{"compound": "Rb2O (110) (Fm-3m)/Si (111) (Fd-3m) interface, fit 2", "method": "r²SCAN+rVV10 with HSE06 band edges", "valence band offset ΔE_v (positive if lower in the substrate) [eV]": -1.58, "conduction band offset ΔE_c (positive if lower in the substrate) [eV]": 0.0468}
{"compound": "Ti3WGa2", "space_group": "P4/mmm, No. 123", "method": "r²SCAN", "reflectance at a wavelength of 450 nm [%]": 52, "reflectance at a wavelength of 550 nm [%]": 56, "reflectance at a wavelength of 633 nm [%]": 55, "reflectance at a wavelength of 650 nm [%]": 55}
{"compound": "Hf2TaGe2", "space_group": "P4/mbm, No. 127", "system": "neutral tantalum vacancy, 30 atoms per supercell", "method": "LAK", "density of states N(E) averaged over approximately E_F ± 0.4 eV [states/eV per atom]": 0.411}
{"compound": "KInBr3", "space_group": "P-3", "method": "r²SCAN+rVV10", "Br 4p-band center vs. VBM (occupied states) [eV]": -1.56}
{"compound": "CoAuF6(-212)", "space_group": "P-1, No. 2", "system": "terminated by half a layer of F, with half a layer of F and F beneath", "method": "r²SCAN+U+rVV10", "E_surf [J/m²]": 0.48}
{"compound": "Li2TiI6", "space_group": "R-3, No. 148", "system": "same cell size and shape as Li2HfI6", "method": "HSE06+D3", "mean nearest-neighbour distance [Å]": 2.798, "avg. NN distance at the Ti site (6 neighbors) [Å]": 2.751}
{"compound": "CaZr(SO4)3", "space_group": "R3c, No. 161", "method": "r²SCAN", "magnitude of C_Q(Zr) [MHz]": 4.54, "position of the highest-frequency peak in the zirconium NQR spectrum [MHz]": 1.36, "zz component of the S electric-field-gradient tensor in its principal axis system [×10²¹ V/m²]": -3.97, "asymmetry parameter η of the S EFG tensor": 0.45, "magnitude of C_Q(S) [MHz]": 6.67, "position of the highest-frequency peak in the sulfur NQR spectrum [MHz]": 3.44}
{"compound": "CsGdCdTe3", "space_group": "Cmcm, No. 63", "method": "r²SCAN+rVV10", "upper limit of the phonon spectrum [cm^-1]": 170, "highest longitudinal-optic mode frequency at the Brillouin zone centre [cm^-1]": 170, "phonon band centre [cm^-1]": 88, "θ_D (from mean phonon frequency) [K]": 170, "maximum phonon gap [cm^-1]": 0, "zero-point energy [meV atom⁻¹]": 16.4}
{"compound": "CuMnTaO6", "space_group": "P42nm, No. 102", "method": "r²SCAN+U", "avg. Bader charge (Cu) [e]": 1.50, "avg. Bader charge (Mn) [e]": 2.07, "avg. Bader charge (Ta) [e]": 3.05, "avg. Bader charge (O) [e]": -1.10}
{"compound": "Ba4Ag2N", "space_group": "I4/mmm, No. 139", "method": "r²SCAN", "density of states at the Fermi energy [per eV per atom]": 0.52}
{"compound": "LaMn2P4", "space_group": "I4/mmm, No. 139", "system": "j: 0.4, double counting: fixed, bands: pbesol, kelvin: 600", "method": "PBEsol+DMFT at 600 K with J = 0.4 eV and a fixed double counting", "magnetic-ion character at the poorer band edge in DMFT, set to 0 if gapless or if a wide band determines the gap [%]": 0.00}
{"compound": "Nb2Ta2CN3", "space_group": "Pm, No. 6", "method": "r²SCAN+D3(BJ)-ATM", "density of states N(E) averaged over approximately E_F ± 0.2 eV [states/eV per atom]": 0.402}